Simulation summary

Calculations on monoclinic TlYP2S6 (P21, monoclinic) with HSE06 yield a calculated band gap Eg of 2.98 eV.

With r2SCAN, we obtain for In12Sn3Sb (P4/mmm) a R at λ = 450 nm of 85 %, a R at λ = 550 nm of 85 %, a R at λ = 633 nm of 84 % and a R at λ = 650 nm of 84 %.

With r²SCAN+U, we obtain for tetragonal RuWO4 (I41md, tetragonal) a modulus of rigidity of 100 GPa and a modulus of elasticity in tension of 265 GPa.

Calculations on cubic Fe2IrGa (F-43m, cubic) with PBEsol yield a bulk resistivity at room temperature of 9.2 μΩ-cm.

With r2SCAN, we obtain for La5Al2Ge (I4/mcm) a worst-axis ρ0λ of 43.2 ×10⁻¹⁶ Ω m² and a spin polarization P of the electric current of 15 %.

Calculations on monoclinic Co4Cu5Ni (P2/m, monoclinic) (under uniaxial strain of -0.8% in the [100] direction) with PBEsol yield a density of states within about 0.2 eV of the Fermi energy of 1.119 states/eV per atom, a spin polarization P close to the Fermi level of -66.34 %, a largest single-site spin moment (m_max) of 1.637 Bohr magnetons, an E(ε) − E(0) of 0.483 meV per atom and a uniaxial stress σ (positive in tension) of -1.603 GPa.

With r²SCAN with HSE06 band edges, we obtain for PdCoO2 deposited on InGaAs2(001) (remark: this method failed a lab check: a barrier's change between two contacts on one III–V crystal; this method failed a lab check: a barrier's change between two nitrides or other such compounds on Si or Ge) a φBn of -0.49 eV and a φBp of 1.00 eV.

With r2SCAN, we obtain for hexagonal PtZr4N3 (P63/mmc, hexagonal) a mean atomic volume of 13.9 Å³/atom.